Hf$_{5}$TaC$_{6}$ (C2/m); PET-OMAD-S (machine-learned potential); unit-cell volume (24 atoms) 287.3 Å³; volume per atom 11.97 Å³
MnAl$_{3}$N$_{4}$ (Cm); r2SCAN; cell volume 165.4 Å³; number of atoms in the cell 16; volume per atom 10.34 Å³
UO$_{2}$F$_{2}$ (R$\bar{3}$m); rVV10; unit cell volume (hexagonal axes, 15 atoms) 233.6 Å³; volume per atom 15.57 Å³
orthorhombic PtSi (Pnma); r2SCAN; conventional cell volume 120.6 Å³; number of formula units Z 4
In2P3N7 (P-421m); r2SCAN; unit-cell volume 260.2 Å³; number of atoms in the cell 24
ZnPbO$_{3}$ (R$\bar{3}$); optB88-vdW; unit cell volume (hexagonal axes) 388.0 Å³; number of formula units Z 6
YSc$_{4}$InN$_{6}$ (Pm); HSE06; unit-cell volume (Z = 1) 144.5 Å³; volume per atom 12.05 Å³
ordered GeSe$_{0.5}$Te$_{0.5}$ (Cm); LDA; unit-cell volume (8 atoms) 185.3 Å³
InAlTe$_{2}$ (R$\bar{3}$m); PBEsol; unit-cell volume (hexagonal axes) 328.0 Å³; number of formula units Z 3
Ca$_{3}$UO$_{4}$(CO$_{3}$)$_{2}$ (C2/c); HSE06; unit-cell volume (64 atoms) 787.8 Å³
CeB$_{4}$ (P4/mbm); optB88-vdW; unit cell volume (Z = 4) 211.2 Å³; volume per atom 10.56 Å³
Cu$_{3}$Ag$_{6}$In$_{2}$ (C2/m); MACE-MPA-0 (machine-learned potential); volume of the unit cell 376.5 Å³; number of formula units Z 2
ordered HfS$_{1.5}$Te$_{0.5}$ (P3m1); r2SCAN+rVV10; unit cell volume 144.3 Å³; number of atoms in the cell 6
PdIr$_{3}$Co$_{12}$ (P$\bar{6}$m2); PBEsol; unit cell volume 185.5 Å³; number of atoms in the cell 16
Al$_{2}$ZrN$_{2}$ (C2/m); r2SCAN+D3(BJ); conventional cell volume (10 atoms) 114.8 Å³
LaPtSbO$_{6}$ (P312); PBEsol; volume of the conventional unit cell 124.4 Å³; number of atoms in the cell 9; volume per atom 13.83 Å³